We ran r2SCAN on F₈K₂NaTh in Pmmm, orthorhombic and found that its energy of formation is -3.4 eV/atom.
When H₁₄O₂Sr₉ in P3̄, trigonal is calculated with HSE06, the computed least direct gap is 3.92 eV and the computed band gap with spin-orbit coupling is 3.79 eV.
When the (023) facet of pseudobrookite-type cobalt dititanate is calculated with r2SCAN+U+rVV10, the surface ionization energy is 6.2 eV.
We ran HSE06 on a W–La defect pair (WHf–LaHf) in monoclinic hafnium(IV) oxide in P2₁/c, monoclinic (remark: the host may rearrange around La_Hf(+2)) and found that its binding energy (positive if they attract) (Fermi level at the host's own trapped hole's level) is 0.05 eV.
We ran r2SCAN+rVV10 on Fm-3m Li2S(111) on P-3m1 CaZn2P2(0001), fit 2 and found that its work of separation is 0.443 J/m², its shortest distance across is 2.61 Å and its interface dipole is -1.21 eV.
We ran r2SCAN on LaNiCN in P4/nmm and found that its net moment is 0.0 μB/atom.
We ran r2SCAN on BaGa₃Mg₅ in Cmcm, orthorhombic and found that its mean Bader charge (Ba) is 1.26 e, its mean Bader charge (Mg) is 1.38 e and its mean Bader charge (Ga) is -2.72 e.
We ran r2SCAN+rVV10 on BaAg2SiSe2S2 in Fmm2 and found that its mean Bader charge (Ag) is 0.36 e, its mean Bader charge (Ba) is 1.51 e, its mean Bader charge (Si) is 2.49 e, its mean Bader charge (Se) is -1.09 e and its mean Bader charge (S) is -1.26 e.
When MgPd2Sb in Fm-3m is calculated with r2SCAN, the net moment is 0.0 μB/atom.
We ran r2SCAN on Ge₂Sc₅ in Ibam, orthorhombic and found that its density is 4.22 g/cm³, its energy above competing phases is 127 meV/atom, its cohesive energy is 4.56 eV/atom and its states at Fermi level is 0.75 per eV per atom.
We ran r2SCAN on CuNi₂Rh₉ in P4/mmm, tetragonal and found that its resistivity times mean free path along worst axis is 8.35 ×10⁻¹⁶ Ω m² and its spin polarisation of current is 20 %.
We ran r2SCAN+rVV10 on Ca₄ISbTe₂ in I4/mmm, tetragonal and found that its nearest neighbours (Ca–Sb) is 3.02 Å, its nearest neighbours (Ca–I) is 3.17 Å and its nearest neighbours (Ca–Te) is 3.18 Å.
We ran r2SCAN on AlB₂Ga₂P₅ in Cm, monoclinic and found that its computed band gap is 0.8 eV.
When TiMo5 in P-3m1 is calculated with r2SCAN, the density of states within about 0.2 eV of the Fermi level is 0.504 states/eV per atom.
When holes in strontium metatantalate in P3̄1m, trigonal is calculated with r2SCAN + spin-orbit coupling, the Seebeck coefficient at 300 K (doping 1e+18 per cm³) is 745 μV/K, the Seebeck coefficient at 300 K (doping 1e+19 per cm³) is 547 μV/K, the Seebeck coefficient at 300 K (doping 1e+20 per cm³) is 350 μV/K and the Seebeck coefficient at 300 K (doping 1e+21 per cm³) is 157 μV/K.
When the (101) facet of NaPoSe₂ in I4₁/amd, tetragonal (d_slab = 10.7 Å) is calculated with PET-MAD-S 1.6 (machine-learned potential), the surface energy is 0.3 J/m2.
When F₁₃Rb₂ in P1̄, triclinic is calculated with r2SCAN, the hole mass (along b) is 2.8 m_e.
When double perovskite Ca₂O₆ScTa is calculated with r2SCAN, the computed least direct gap with spin-orbit coupling is 4.28 eV.
When Y2Mn4Al3C3 in C2/c is calculated with r2SCAN, the electrons per atom (filled shells, Y 4d) is 2.2, the electrons per atom (filled shells, Mn 3d) is 5.6, the band centre from the Fermi level (filled shells, Mn 3d) is -2.63 eV, the electrons per atom (filled shells, Al 3p) is 2.4, the band centre from the Fermi level (filled shells, Al 3p) is -3.14 eV and the electrons per atom (filled shells, C 2p) is 3.4.
When Ca2V2Ni11Pd in I4/mmm is calculated with r2SCAN, the energy of formation is 0.0 eV/atom.
We ran r2SCAN on H₇Mg₂Pu in P4₁2₁2, tetragonal and found that its other spins edge below the valence band top is 2.17 eV and its other spins edge above the conduction band bottom is 1.06 eV.
We ran r2SCAN on CdNaS₂Tl in C2/m, monoclinic and found that its mean electron mass is 0.25 m_e.
We ran r2SCAN on Ga₃GeLa₂Pt₄ in P4̄m2, tetragonal and found that its plasma frequency is 4.22 eV, its rms Fermi velocity is 5.23 ×10⁵ m/s, its resistivity times mean free path is 14.8 ×10⁻¹⁶ Ω m², its lowest plasma frequency is 2.56 eV, its highest plasma frequency is 4.85 eV and its resistivity times mean free path along best axis is 11.2 ×10⁻¹⁶ Ω m².
When Ge(001) with a Ni₂Ge overlayer is calculated with r2SCAN, the interface energy is 1.00 J/m².
We ran r2SCAN on Cu2Ag3In4 in C2/m and found that its electrons per atom (filled shells, In 5p) is 2.3 and its band centre from the Fermi level (filled shells, In 5p) is -3.28 eV.
We ran r2SCAN shifted to the HSE06 gap on B₁₀Ba₂H₂Na₂O₁₉ in C2, monoclinic and found that its refractive index at long wavelengths is 1.62, its electronic permittivity is 2.63, its refractive index at 589 nm is 1.63, its birefringence at long wavelengths is 0.024, its birefringence at 589 nm is 0.025 and its Abbe number is 82.
We ran r2SCAN on CoMn₂V₃ in P4/mmm, tetragonal and found that its site moments (Mn) is -2.38 μB and its site moments (Co) is 1.22 μB.
We ran WC on NbNi₂Pt₆ in C2/m, monoclinic and found that its computed band gap is 0.0 eV.
We ran r2SCAN on the amorphous Zr₀.₉Ga₀.₁O₁.₉₅–4H-SiC interface (remark: a learned potential made the glass) and found that its insulator density is 5.135 g/cm³ and its insulator's optical permittivity is 4.337.
We ran HSE06 on Ru₄W in I4/m, tetragonal and found that its energy of formation is 0.1 eV/atom.
When In₂Ir in I4/mcm, tetragonal is calculated with PBEsol (remark: doubtful), the density of states within about 0.2 eV of the Fermi level is 0.533 states/eV per atom.
We ran r2SCAN on the (110) facet of OSc₂Y₂ in P4/mmm, tetragonal (outermost layer 2 Y, subsurface Sc₂O) and found that its work function is 3.0 eV.